{"formula": "Fe4YAs2", "sg": "P42/mnm, no. 136", "case": "substitutional Si on the As site, 1 in 8", "xc": "SOGGA", "remark": "doubtful", "total spin moment per cell [μB]": 34.88}